DFT-r2SCAN predicts that YMnFeO4 (No. 12) has an E_f of -2.55 eV atom⁻¹. DFT-r2SCAN predicts that a CoSn2/ZnO(10-10) stack has an interface energy per unit area of 1.06 J m-2. PET-MAD-S 1.6 (machine-learned potential) gives TaIr2Cu (No. 139) (+0.8% equibiaxial strain in (001)) a V/N of 14.7 Å^3/atom. PBEsol with spin–orbit coupling predicts that Pt2PdIn (P4/mmm) has a plasma energy ħω_p along a of 4.1 eV and a Drude plasma energy ħω_p in the c direction of 3.8 eV.